DFT results

HSE06 hybrid DFT predicts that GaSnBi$_2$ [Fm$\bar{3}$m] has a unit cell volume (16 atoms) of 439.7 Å³. DFT (PBE) gives Cs$_2$Ca$_2$Br$_5$Cl [I4/mmm] a unit cell volume of 748.9 Å³ and a number of formula units Z of 2. MACE-MPA-0 (machine-learned potential) predicts that InGaAlAsSb$_2$ [C222] has a unit cell volume (24 atoms) of 573.9 Å³. r2SCAN meta-GGA predicts that NaNbO$_2$ [P6$_3$/mmc] has a unit cell volume of 87.01 Å³, a number of formula units Z of 2 and a volume per atom of 10.88 Å³. rev-vdW-DF2 predicts that GeS [P63mc] has a unit cell volume (Z = 2) of 89.39 Å³ and a volume per atom of 22.35 Å³. DFT (PBEsol) predicts that TlBiS$_2$ (thallium bismuth sulfide) [R$\bar{3}$m] has a unit cell volume (hexagonal axes, 12 atoms) of 313.5 Å³. r2SCAN meta-GGA predicts that Y6Te5S [C2/m] has a unit cell volume (24 atoms) of 675.4 Å³. SevenNet-0 (machine-learned potential) predicts that Co$_4$Ga$_3$Al [P4/mmm] has a unit cell volume of 95.29 Å³ and a number of formula units Z of 1.